First-principles data

crystal	symmetry	case	method	remark	result
NiPt3	Pmmm	-	DFT (r2SCAN)	-	3d orbital population per Ni atom (occupied states) 8.7; occupied Ni 3d band centre relative to E<sub>F</sub> -2.09 eV; 5d orbital population per Pt atom (occupied states) 9.0; occupied Pt 5d band centre relative to E<sub>F</sub> -3.54 eV
TiV3In2C2	P3m1	-	DFT (r2SCAN)	metallic, and in good metals electrons carry most of the heat	electronic contribution to the thermal conductivity at 300 K (Wiedemann–Franz law) 16 W/(m·K); K/μ 1.33; longitudinal sound velocity v<sub>L</sub> 6.39 km s⁻¹; sound velocity v<sub>T</sub> (shear mode) 3.91 km s⁻¹; average sound velocity 4.32 km s⁻¹; Debye characteristic temperature 538 K; minimal lattice thermal conductivity (k<sub>min</sub>) 1.4 W/(m·K)
trigonal O<sub>6</sub>OsRhSr	P312, #149	-	r2SCAN shifted to the HSE06 gap	-	computed absorption onset relative to the band gap 0.31 eV; photon energy hν at the 10 per micron onset of direct absorption 1.53 eV; direct absorption coefficient at 589 nm 39 per μm; ideal solar cell efficiency η (thickness L = 0.5 μm, direct absorption) 25.1 %
CaPt3O6	Cmmm	electrons	r2SCAN + spin-orbit coupling	The undoped crystal's own electrons and holes change the coefficient by 10 μV/K or more up to 10¹⁹ per cm³ at 300 K, up to 10²⁰ at 600 K and up to 10²¹ at 900 K, and the second set's often at heavier doping and lower temperature too. Those values, of which some even have their sign reversed, hang on the gap, and on giving electrons and holes the same relaxation time. r2SCAN usually makes a gap too narrow. HSE06 gives these bands a gap of 1.02 eV	maximum PF/τ at 300 K 7.2 ×10¹⁰ W/(m K² s); maximum PF/τ at 600 K 25 ×10¹⁰ W/(m K² s); maximum PF/τ at 900 K 35 ×10¹⁰ W/(m K² s)
cubic MnS<sub>4</sub>Zn<sub>3</sub>	P-43m, #215	-	DFT (r2SCAN)	-	Mn quadrupolar coupling magnitude 0.210 MHz; highest ν<sub>NQR</sub>(Mn) 0.063 MHz; principal EFG component V<sub>zz</sub> at the S site -3.23 ×10²¹ V/m²; (V<sub>xx</sub> − V<sub>yy</sub>)/V<sub>zz</sub> at the S site 0.01; S quadrupolar coupling magnitude 5.43 MHz; highest ν<sub>NQR</sub>(S) 2.71 MHz
TiP on Ge(110)	-	-	DFT (r2SCAN)	-	interface energy per unit area 1.47 J m⁻²
PtSnSe	Pca21	at 300 K	DFT (r2SCAN)	-	lattice thermal conductivity κ<sub>L</sub> 9.8 W/(m·K); lattice thermal conductivity κ<sub>pure</sub> of isotopically pure material 10 W/(m·K); lattice thermal conductivity κ<sub>L</sub> for 100 nm grains 4.8 W/(m·K); thermal diffusivity α (lattice only) 5.2 mm²/s; volumetric heat capacity at constant volume 1.88 MJ/(m³ K); heat-capacity-weighted anharmonic phonon linewidth as a percentage of frequency 0.44
orthorhombic Cu<sub>2</sub>MgS<sub>2</sub>Se<sub>2</sub>Si	Fmm2, #42	-	DFT (r2SCAN)	-	avg. Bader vol. (Cu) 14.6 Å^3; avg. Bader vol. (Mg) 6.7 Å^3; avg. Bader vol. (Si) 7.4 Å^3; avg. Bader vol. (Se) 31.4 Å^3; avg. Bader vol. (S) 27.6 Å^3
KCaCo2Cl8	P-1	-	r2SCAN+U+rVV10	-	energy above the hull (EAH) 98 meV/atom; crystal density 2.56 g cm⁻³
Hf3GeO8	P-43m	interstitial Ge	r2SCAN with HSE06 band edges	-	unpaired electron number in the q = +4 state 0.00; unpaired electron number in the q = +2 state 0.00; unpaired electron number in the q = 0 state 0.00; unpaired electron number in the q = -1 state 1; unpaired electron number in the q = -2 state 0.00
sulvanite-type Cu<sub>3</sub>Te<sub>4</sub>V (100)	P-43m, #215	-	r2SCAN+rVV10	-	E<sub>vac</sub> − E<sub>VBM</sub> 4.40 eV
tetragonal AlB<sub>2</sub>Rh<sub>5</sub>Sc<sub>2</sub>	P4/mbm, #127	-	r2SCAN + spin-orbit coupling	The undoped crystal's own electrons and holes change the coefficient by 10 μV/K or more up to 10²¹ per cm³ at 300 K, up to 10²¹ at 600 K and up to 10²¹ at 900 K, and the second set's often at heavier doping and lower temperature too. Those values hang on the overlap, and on giving electrons and holes the same relaxation time. r2SCAN can close a real gap. HSE06 gives these bands no gap	σ<sub>a</sub>/τ (undoped, 300 K) 82 ×10¹⁸ per Ω m s; σ<sub>a</sub>/τ (undoped, 600 K) 77 ×10¹⁸ per Ω m s; σ<sub>a</sub>/τ (undoped, 900 K) 74 ×10¹⁸ per Ω m s; σ<sub>c</sub>/τ (undoped, 300 K) 230 ×10¹⁸ per Ω m s; σ<sub>c</sub>/τ (undoped, 600 K) 230 ×10¹⁸ per Ω m s; σ<sub>c</sub>/τ (undoped, 900 K) 240 ×10¹⁸ per Ω m s
monoclinic AsLa<sub>3</sub>NS	P2<sub>1</sub>/m, #11	-	r2SCAN+rVV10	-	avg. Bader vol. (La) 26.4 Å^3; avg. Bader vol. (As) 38.6 Å^3; avg. Bader vol. (N) 16.6 Å^3; avg. Bader vol. (S) 29.8 Å^3
tetragonal As<sub>3</sub>NiRh<sub>4</sub>Sr<sub>2</sub>	P-4m2, #115	-	DFT (r2SCAN)	-	3d orbital population per Ni atom (occupied states) 8.8; occupied Ni 3d band centre relative to E<sub>F</sub> -1.88 eV; 4d orbital population per Rh atom (occupied states) 8.5; occupied Rh 4d band centre relative to E<sub>F</sub> -2.80 eV; 4s orbital population per As atom (occupied states) 1.6; occupied As 4s band centre relative to E<sub>F</sub> -11.94 eV
hexagonal Al<sub>2</sub>AuPtTi<sub>2</sub>	P-6m2, #187	-	DFT (r2SCAN)	-	saturation magnetisation μ_0M_s 0.21 T; spin polarization P at the Fermi energy -1 %
monoclinic O<sub>13</sub>V<sub>6</sub>	C2/m, #12	-	DFT (r2SCAN)	-	shear modulus G 74 GPa; modulus of elasticity 197 GPa
monoclinic K<sub>2</sub>NiO<sub>6</sub>Pd<sub>2</sub>	C2/m, #12	-	r2SCAN+U	-	average volume per atom 13.4 Å³ per atom
Co13Ni2	P-1	-	DFT (r2SCAN)	-	bulk modulus 205 GPa
orthorhombic ordered Cd<sub>0.75</sub>Hg<sub>0.25</sub>S	Amm2, #38	+1.5% biaxial strain in the (010) plane, other dimensions held	Stillinger-Weber (force field)	-	total energy per atom referenced to zero strain 6.102 meV/atom; average in-plane normal stress (+ tensile, − compressive) 2.292 GPa
monoclinic CoMn<sub>2</sub>	C2/m, #12	-	DFT (r2SCAN)	-	average volume per atom 12.6 Å³ per atom
YB2C	P42/mbc	-	DFT (r2SCAN)	-	electronic density of states at the Fermi level N(E<sub>F</sub>) 0.12 per eV per atom
non-crystalline 69Ta<sub>2</sub>O<sub>5</sub>-26Ga<sub>2</sub>O<sub>3</sub>-5Bi<sub>2</sub>O<sub>3</sub> (mol%)	-	-	r2SCAN+rVV10	a learned potential made the glass	mass per unit volume 7.155 g cm⁻³; modulus of elasticity 89.698 GPa; average cation CN 5.380; mean bond length 1.973 Å; formation energy per atom -2.739 eV per atom
trigonal F<sub>4</sub>NaTl	P3<sub>1</sub>21, #152	-	DFT (r2SCAN)	-	largest electro-optic tensor element r<sub>ij</sub> 0.09 pm/V; maximum electro-optic figure of merit n³r 0.39 pm/V; highest n³r normalized by the relative permittivity in the field direction 0.05 pm/V
tetragonal La<sub>3</sub>N<sub>4</sub>Nb<sub>2</sub>P<sub>2</sub>	I4/mmm, #139	-	DFT (r2SCAN)	-	average volume per atom 17.4 Å³ per atom